Crystal & Symmetry & Functional & Cell volume V [Å³] & Number of atoms in the cell & Volume per atom [Å³] \\
\hline
Ca2Pt5AuAl4 & Cmmm & HSE12 & 429.1 & 24 & 17.88 \\